First-principles data

rSCAN predicts that tetragonal V₂AuAl [I4/mmm, tetragonal] (with the lattice vectors of Ta₂AuAl) has a density of states within about 0.2 eV of the Fermi energy of 0.903 states/eV per atom and a Fermi velocity averaged over the Fermi surface of 2.754 10⁵ m/s.
hybrid DFT (HSE06) gives orthorhombic TaNi [Cmcm, orthorhombic] a V/N of 14.2 Å³ per atom.
DFT-PBEsol predicts that tetragonal KAuTe₂ [P4/mbm, tetragonal] has an enthalpy of formation of -0.47 eV per atom.
DFT (r2SCAN) predicts that rhombohedral Sr₆CaHf(BO₃)₆ [R3̄, rhombohedral] (calculated at 300 K) has a lattice thermal conductivity κ_L in the a direction of 1.3 W/m-K, a κ_L,b of 1.3 W/m-K and a lattice part of the thermal conductivity along c of 1.6 W/m-K.
DFT (r2SCAN) gives monoclinic Pd₆Au₃Al [P2₁/m, monoclinic] a DOS(E_F) (with SOC) of 0.49 per eV per atom.
DFT (r2SCAN) gives K2Zn2Si8O19 [C2] a d_NN(Si–O) of 1.59 angstrom, a d_NN(Zn–O) of 1.90 angstrom and a d_NN(K–O) of 2.81 angstrom.
hybrid DFT (HSE06) gives Cs3BO3 [Pbam] a theoretical direct gap E_g^dir of 4.03 eV and a theoretical band gap with SOC of 4.03 eV.
an optimally tuned hybrid with spin-orbit coupling predicts that tetragonal AgZn₂GaS₄ [I4̄2m, tetragonal] has a theoretical E_g of 3.21 eV.